Calculated properties

tantalum diarsenide (TaAs2) [P$\bar{1}$, no. 2] / DFT (PBEsol) / orientation-averaged linear thermal expansion coefficient α$_{L}$(300 K): 6.642 10⁻⁶/K / thermodynamic Grüneisen parameter γ$_{th}$ at 300 K: 1.323 / constant-pressure heat capacity (Cp) at 300 K: 70.50 J/(mol K) / S at 298.15 K: 91.14 J/(mol K)
CuNiP$_{2}$ [P$\bar{3}$m1, no. 164] / PBEsol+DMFT / γ$_{el}$: 3.296 mJ/(mol K²)
B$_{2}$AsBi [P$\bar{4}$m2, no. 115] / DFT (PBEsol) / lowest zone-center optical phonon frequency (negative if imaginary): 125.7 cm⁻¹ / orientation-averaged linear thermal expansion coefficient α$_{L}$(300 K): 5.154 10⁻⁶/K / α$_{⊥c}$(300 K): 5.243 10⁻⁶/K / α$_{c}$ at 300 K: 4.974 10⁻⁶/K / thermodynamic Grüneisen parameter γ$_{th}$ at 300 K: 0.882 / constant-pressure heat capacity (Cp) at 300 K: 75.28 J/(mol K)
Cu$_{2}$NiLa [R$\bar{3}$m, no. 166] / PBEsol+DMFT / γ$_{el}$: 12.336 mJ/(mol K²)
potassium cesium antimonide (CsK2Sb) [Fm$\bar{3}$m, no. 225] / DFT (PBEsol) / lowest zone-center optical phonon frequency (negative if imaginary): 50.16 cm⁻¹ / orientation-averaged linear thermal expansion coefficient α$_{L}$(300 K): 44.87 10⁻⁶/K / thermodynamic Grüneisen parameter γ$_{th}$ at 300 K: 1.823 / constant-pressure heat capacity (Cp) at 300 K: 105.76 J/(mol K) / S at 298.15 K: 214.80 J/(mol K)
ZnSrO [P4/nmm, no. 129] / PET-MAD, harmonic, on a structure that the potential relaxed and DFT didn't / first phononic band gap edge ratio from a machine-learned interatomic potential (upper/lower, 1 when there is no gap): 1 / ZPE (MLIP): 34.0 meV per atom / S$_{vib}$ (298 K, MLIP): 98.1 J/(mol K)
NiBa$_{4}$O$_{5}$ [P4/nmm, no. 129] / a learned potential, harmonic, at constant volume, without any electrons' part, on a structure that the potential relaxed and DFT didn't / harmonic phonon heat capacity at 298 K calculated with a machine-learned potential: 225 J/(mol K)
Cu2Ga3Al [P-4m2] / r2SCAN meta-GGA / ΔE$_{hull}$: 5 meV per atom / energy of cohesion: 3.45 eV per atom / electronic DOS g(E$_{F}$): 0.29 per eV per atom / γ$_{bare}$: 4.08 mJ/(mol K²) / calculated density: 6.40 g/cc
Pt$_{2}$Hf [Cmcm, no. 63] / r2SCAN meta-GGA / ΔE$_{hull}$: 64 meV per atom / energy of cohesion: 7.02 eV per atom / electronic DOS g(E$_{F}$): 0.53 per eV per atom / γ$_{bare}$: 3.75 mJ/(mol K²) / calculated density: 18.42 g/cc / SOC-corrected formation energy: -1.079 eV per atom
Ni$_{3}$Pt [C2/m, no. 12], (010) facet, t$_{film}$ = 3.9 Å / PBEsol+DMFT / γ$_{el}$: 112.80 mJ/(mol K²)
defect chalcopyrite mercury gallium telluride (HgGa2Te4) / r2SCAN+rVV10 / heat capacity at constant volume (50 K): 85.4 J/(mol K) / heat capacity at constant volume (100 K): 135.1 J/(mol K) / heat capacity at constant volume (200 K): 162.4 J/(mol K) / heat capacity at constant volume (298 K): 168.7 J/(mol K) / heat capacity at constant volume (600 K): 172.9 J/(mol K) / heat capacity at constant volume (1000 K): 174.3 J/(mol K)
Sr3Pd2Au2Sn4 [Immm] / r2SCAN meta-GGA / ΔE$_{hull}$: 33 meV per atom / energy of cohesion: 3.79 eV per atom / electronic DOS g(E$_{F}$): 0.49 per eV per atom / γ$_{bare}$: 12.6 mJ/(mol K²) / calculated density: 7.62 g/cc / SOC-corrected formation energy: -0.754 eV per atom
HgCd$_{2}$S$_{2}$Te [P3m1, no. 156] / DFT (PBEsol) / lowest zone-center optical phonon frequency (negative if imaginary): 20.20 cm⁻¹ / orientation-averaged linear thermal expansion coefficient α$_{L}$(300 K): 3.831 10⁻⁶/K / thermodynamic Grüneisen parameter γ$_{th}$ at 300 K: 0.422 / constant-pressure heat capacity (Cp) at 300 K: 142.62 J/(mol K) / S at 298.15 K: 257.28 J/(mol K)
SnBa$_{5}$I$_{4}$ [I4/m, no. 87] / r2SCAN+rVV10 / ΔE$_{hull}$: 0.0 meV per atom / energy of cohesion: 3.57 eV per atom / electronic DOS g(E$_{F}$): 0.43 per eV per atom / γ$_{bare}$: 10.2 mJ/(mol K²) / calculated density: 5.04 g/cc / SOC-corrected formation energy: -1.518 eV per atom
non-crystalline Hf–La–Si–Ti–O (12.5 at.% Hf, 9.1 at.% La, 9.1 at.% Si, 4.2 at.% Ti and 65.2 at.% O) / r2SCAN+rVV10 (remark: a learned potential made the glass) / vibrational entropy (300 K): 2.37 k_B per atom / energy of zero-point motion: 74.2 meV per atom
Sc$_{7}$CCl$_{12}$ [R3, no. 146] / r2SCAN meta-GGA / ΔE$_{hull}$: 0.0 meV per atom / energy of cohesion: 4.73 eV per atom / electronic DOS g(E$_{F}$): 0.28 per eV per atom / γ$_{bare}$: 13.2 mJ/(mol K²) / calculated density: 2.90 g/cc
RhRuHf$_{2}$ [Pmma, no. 51] / r2SCAN meta-GGA / ΔE$_{hull}$: 45 meV per atom / energy of cohesion: 6.97 eV per atom / electronic DOS g(E$_{F}$): 0.70 per eV per atom / γ$_{bare}$: 6.56 mJ/(mol K²) / calculated density: 13.69 g/cc / SOC-corrected formation energy: -0.869 eV per atom
Ca2Mg3Au2Al [Cm] / r2SCAN meta-GGA / ΔE$_{hull}$: 17 meV per atom / energy of cohesion: 3.01 eV per atom / electronic DOS g(E$_{F}$): 0.49 per eV per atom / γ$_{bare}$: 9.36 mJ/(mol K²) / calculated density: 5.21 g/cc / SOC-corrected formation energy: -0.563 eV per atom
Sn$_{6}$Ta$_{6}$Zr [P6/mmm, no. 191] / r2SCAN meta-GGA / ΔE$_{hull}$: 0.0 meV per atom / energy of cohesion: 5.78 eV per atom / electronic DOS g(E$_{F}$): 0.39 per eV per atom / γ$_{bare}$: 11.8 mJ/(mol K²) / calculated density: 11.6 g/cc / SOC-corrected formation energy: -0.169 eV per atom
AlMnRu$_{2}$ [Fm$\bar{3}$m, no. 225] / r2SCAN meta-GGA / ΔE$_{hull}$: 0.0 meV per atom / energy of cohesion: 5.34 eV per atom / electronic DOS g(E$_{F}$): 0.41 per eV per atom / γ$_{bare}$: 3.84 mJ/(mol K²) / calculated density: 8.97 g/cc
AlCrTaC [P6$_{3}$mc, no. 186] / PBEsol+DMFT / γ$_{el}$: 6.696 mJ/(mol K²)
ordered Sc$_{3}$In$_{0.5}$Al$_{0.5}$ [P4/mmm, no. 123] / r2SCAN meta-GGA / ΔE$_{hull}$: 27 meV per atom / energy of cohesion: 4.08 eV per atom / electronic DOS g(E$_{F}$): 0.67 per eV per atom / γ$_{bare}$: 6.32 mJ/(mol K²) / calculated density: 3.79 g/cc
CrTl$_{4}$Se$_{4}$ [C2/m, no. 12] / r2SCAN+rVV10 / ΔE$_{hull}$: 47 meV per atom / energy of cohesion: 3.16 eV per atom / electronic DOS g(E$_{F}$): 0.30 per eV per atom / γ$_{bare}$: 6.39 mJ/(mol K²) / calculated density: 8.37 g/cc / SOC-corrected formation energy: -0.458 eV per atom
MgPtNiIn [F-43m], at 6 GPa / PBEsol+DMFT / γ$_{el}$: 5.428 mJ/(mol K²)
Sn$_{3}$Ni$_{4}$Ca$_{2}$Ge [P$\bar{4}$m2, no. 115] / r2SCAN meta-GGA / ΔE$_{hull}$: 54 meV per atom / energy of cohesion: 4.04 eV per atom / electronic DOS g(E$_{F}$): 0.54 per eV per atom / γ$_{bare}$: 12.6 mJ/(mol K²) / calculated density: 6.55 g/cc / SOC-corrected formation energy: -0.397 eV per atom
Ti3In [Pm-3n] / r2SCAN meta-GGA / ΔE$_{hull}$: 18 meV per atom / energy of cohesion: 4.29 eV per atom / electronic DOS g(E$_{F}$): 1.12 per eV per atom / γ$_{bare}$: 10.60 mJ/(mol K²) / calculated density: 5.94 g/cc
barium zinc oxide (BaZnO2) [P3$_{1}$21, no. 152] / r2SCAN meta-GGA / heat capacity at constant volume (50 K): 23.6 J/(mol K) / heat capacity at constant volume (100 K): 50.0 J/(mol K) / heat capacity at constant volume (200 K): 75.6 J/(mol K) / heat capacity at constant volume (298 K): 86.4 J/(mol K) / heat capacity at constant volume (600 K): 96.0 J/(mol K) / heat capacity at constant volume (1000 K): 98.4 J/(mol K)
Ni$_{4}$HfCaSi$_{4}$ [P4/mmm, no. 123] / r2SCAN meta-GGA / ΔE$_{hull}$: 15 meV per atom / energy of cohesion: 5.27 eV per atom / electronic DOS g(E$_{F}$): 0.51 per eV per atom / γ$_{bare}$: 12.0 mJ/(mol K²) / calculated density: 6.62 g/cc / SOC-corrected formation energy: -0.698 eV per atom
Zn$_{3}$Au$_{9}$Y [C2/m, no. 12] / r2SCAN meta-GGA / ΔE$_{hull}$: 13 meV per atom / energy of cohesion: 3.37 eV per atom / electronic DOS g(E$_{F}$): 0.32 per eV per atom / γ$_{bare}$: 9.9 mJ/(mol K²) / calculated density: 14.81 g/cc / SOC-corrected formation energy: -0.350 eV per atom
Co$_{2}$MoTa [Cmmm, no. 65] / r2SCAN meta-GGA / lowest zone-center optical phonon frequency (negative if imaginary): 63.04 cm⁻¹ / orientation-averaged linear thermal expansion coefficient α$_{L}$(300 K): 7.869 10⁻⁶/K / thermodynamic Grüneisen parameter γ$_{th}$ at 300 K: 2.010 / constant-pressure heat capacity (Cp) at 300 K: 97.40 J/(mol K) / S at 298.15 K: 129.44 J/(mol K)
Al$_{4}$PdCo$_{3}$ [P4/mmm, no. 123] / r2SCAN meta-GGA / ΔE$_{hull}$: 21 meV per atom / energy of cohesion: 4.69 eV per atom / electronic DOS g(E$_{F}$): 0.29 per eV per atom / γ$_{bare}$: 5.44 mJ/(mol K²) / calculated density: 6.68 g/cc
ZnNi$_{3}$B$_{2}$ [C2/m, no. 12] / r2SCAN meta-GGA / ΔE$_{hull}$: 0.0 meV per atom / energy of cohesion: 4.93 eV per atom / electronic DOS g(E$_{F}$): 0.31 per eV per atom / γ$_{bare}$: 4.44 mJ/(mol K²) / calculated density: 7.93 g/cc